At the r2SCAN level, Ba3NiON2 in P4/mmm shows an rms atomic displacement of barium per Cartesian direction at 298 K of 0.099 Å, an rms atomic displacement of nickel per Cartesian direction at 298 K of 0.091 Å, an rms atomic displacement of oxygen per Cartesian direction at 298 K of 0.132 Å and an rms atomic displacement of nitrogen per Cartesian direction at 298 K of 0.108 Å.
At the r2SCAN level, Cu3Au-type Ir3Ti shows an rms atomic displacement of titanium per Cartesian direction at 298 K of 0.059 Å and an rms atomic displacement of iridium per Cartesian direction at 298 K of 0.050 Å.
At the r2SCAN level, InCuLa2S5 in Pnma shows an rms atomic displacement of lanthanum per Cartesian direction at 298 K of 0.085 Å, an rms atomic displacement of copper per Cartesian direction at 298 K of 0.131 Å, an rms atomic displacement of indium per Cartesian direction at 298 K of 0.098 Å and an rms atomic displacement of sulfur per Cartesian direction at 298 K of 0.091 Å.
According to r2SCAN+rVV10, In2AuCuTe4 in I-4 has an rms atomic displacement of copper per Cartesian direction at 298 K of 0.146 Å, an rms atomic displacement of gold per Cartesian direction at 298 K of 0.188 Å, an rms atomic displacement of indium per Cartesian direction at 298 K of 0.128 Å and an rms atomic displacement of tellurium per Cartesian direction at 298 K of 0.122 Å.
According to r2SCAN, L21 AlMnRh2 has an rms atomic displacement of rhodium per Cartesian direction at 298 K of 0.063 Å, an rms atomic displacement of manganese per Cartesian direction at 298 K of 0.065 Å and an rms atomic displacement of aluminum per Cartesian direction at 298 K of 0.071 Å.
At the r2SCAN level, Tm3NdS6 in P2_1/m shows an rms atomic displacement of neodymium per Cartesian direction at 298 K of 0.079 Å, an rms atomic displacement of thulium per Cartesian direction at 298 K of 0.083 Å and an rms atomic displacement of sulfur per Cartesian direction at 298 K of 0.084 Å.
At the r2SCAN level, stranskiite (CuZn2As2O8) shows an rms atomic displacement of copper per Cartesian direction at 298 K of 0.087 Å, an rms atomic displacement of zinc per Cartesian direction at 298 K of 0.092 Å, an rms atomic displacement of arsenic per Cartesian direction at 298 K of 0.076 Å and an rms atomic displacement of oxygen per Cartesian direction at 298 K of 0.098 Å.
At the r2SCAN level, marcasite-type RuP2 shows an rms atomic displacement of ruthenium per Cartesian direction at 298 K of 0.047 Å and an rms atomic displacement of phosphorus per Cartesian direction at 298 K of 0.057 Å.
According to r2SCAN+rVV10, LaLi3Te3 in R-3 has an rms atomic displacement of lithium per Cartesian direction at 298 K of 0.154 Å, an rms atomic displacement of lanthanum per Cartesian direction at 298 K of 0.105 Å and an rms atomic displacement of tellurium per Cartesian direction at 298 K of 0.119 Å.
According to r2SCAN+rVV10, YSbS3 in P21/m has an rms atomic displacement of yttrium per Cartesian direction at 298 K of 0.090 Å, an rms atomic displacement of antimony per Cartesian direction at 298 K of 0.101 Å and an rms atomic displacement of sulfur per Cartesian direction at 298 K of 0.094 Å.
At the r2SCAN level, V4CrS8 in P6_3/mmc shows an rms atomic displacement of chromium per Cartesian direction at 298 K of 0.069 Å, an rms atomic displacement of vanadium per Cartesian direction at 298 K of 0.066 Å and an rms atomic displacement of sulfur per Cartesian direction at 298 K of 0.072 Å.
At the r2SCAN level, BaPtB2O6 in R-3 shows an rms atomic displacement of barium per Cartesian direction at 298 K of 0.089 Å, an rms atomic displacement of platinum per Cartesian direction at 298 K of 0.060 Å, an rms atomic displacement of boron per Cartesian direction at 298 K of 0.075 Å and an rms atomic displacement of oxygen per Cartesian direction at 298 K of 0.091 Å.
At the r2SCAN level, AgZn2GaO4 in I-42m shows an rms atomic displacement of silver per Cartesian direction at 298 K of 0.139 Å, an rms atomic displacement of zinc per Cartesian direction at 298 K of 0.095 Å, an rms atomic displacement of gallium per Cartesian direction at 298 K of 0.083 Å and an rms atomic displacement of oxygen per Cartesian direction at 298 K of 0.096 Å.
At the r2SCAN level, LiMgPdSn-type AlCoFeTi shows an rms atomic displacement of titanium per Cartesian direction at 298 K of 0.054 Å, an rms atomic displacement of iron per Cartesian direction at 298 K of 0.054 Å, an rms atomic displacement of cobalt per Cartesian direction at 298 K of 0.055 Å and an rms atomic displacement of aluminum per Cartesian direction at 298 K of 0.060 Å.
At the r2SCAN level, HgAgF4 in I4/mcm shows an rms atomic displacement of silver per Cartesian direction at 298 K of 0.098 Å, an rms atomic displacement of mercury per Cartesian direction at 298 K of 0.092 Å and an rms atomic displacement of fluorine per Cartesian direction at 298 K of 0.126 Å.
At the r2SCAN level, SrCu2Te2O6Cl2 in P2_1 shows an rms atomic displacement of strontium per Cartesian direction at 298 K of 0.105 Å, an rms atomic displacement of copper per Cartesian direction at 298 K of 0.101 Å, an rms atomic displacement of tellurium per Cartesian direction at 298 K of 0.088 Å, an rms atomic displacement of chlorine per Cartesian direction at 298 K of 0.131 Å and an rms atomic displacement of oxygen per Cartesian direction at 298 K of 0.109 Å.
At the r2SCAN+U level, brannerite-type MnV2O6 in C2/m shows an rms atomic displacement of manganese per Cartesian direction at 298 K of 0.091 Å, an rms atomic displacement of vanadium per Cartesian direction at 298 K of 0.070 Å and an rms atomic displacement of oxygen per Cartesian direction at 298 K of 0.093 Å.
At the r2SCAN level, Ba2YInO5 in Cmc21 shows an rms atomic displacement of barium per Cartesian direction at 298 K of 0.091 Å, an rms atomic displacement of yttrium per Cartesian direction at 298 K of 0.075 Å, an rms atomic displacement of indium per Cartesian direction at 298 K of 0.081 Å and an rms atomic displacement of oxygen per Cartesian direction at 298 K of 0.093 Å.
According to r2SCAN+rVV10, ordered InAs0.75P0.25 in Pmm2 has an rms atomic displacement of indium per Cartesian direction at 298 K of 0.110 Å, an rms atomic displacement of arsenic per Cartesian direction at 298 K of 0.102 Å and an rms atomic displacement of phosphorus per Cartesian direction at 298 K of 0.100 Å.
At the r2SCAN level, MgBi2O6 in P4_2/mnm shows an rms atomic displacement of bismuth per Cartesian direction at 298 K of 0.060 Å, an rms atomic displacement of magnesium per Cartesian direction at 298 K of 0.075 Å and an rms atomic displacement of oxygen per Cartesian direction at 298 K of 0.087 Å.
According to r2SCAN+rVV10, TeSe5 in C2 has an rms atomic displacement of tellurium per Cartesian direction at 298 K of 0.127 Å and an rms atomic displacement of selenium per Cartesian direction at 298 K of 0.136 Å.
According to r2SCAN+rVV10, CaRe3(OH)3S4·3H2O in P-3 has an rms atomic displacement of calcium per Cartesian direction at 298 K of 0.105 Å, an rms atomic displacement of rhenium per Cartesian direction at 298 K of 0.082 Å, an rms atomic displacement of oxygen per Cartesian direction at 298 K of 0.137 Å, an rms atomic displacement of hydrogen per Cartesian direction at 298 K of 0.195 Å and an rms atomic displacement of sulfur per Cartesian direction at 298 K of 0.101 Å.
At the r2SCAN+rVV10 level, HgCdS2 in I-42d shows an rms atomic displacement of mercury per Cartesian direction at 298 K of 0.186 Å, an rms atomic displacement of cadmium per Cartesian direction at 298 K of 0.147 Å and an rms atomic displacement of sulfur per Cartesian direction at 298 K of 0.134 Å.
According to r2SCAN, Cs3B6H12Se4Br in P63mc has an rms atomic displacement of cesium per Cartesian direction at 298 K of 0.179 Å, an rms atomic displacement of boron per Cartesian direction at 298 K of 0.160 Å, an rms atomic displacement of hydrogen per Cartesian direction at 298 K of 0.225 Å, an rms atomic displacement of selenium per Cartesian direction at 298 K of 0.152 Å and an rms atomic displacement of bromine per Cartesian direction at 298 K of 0.173 Å.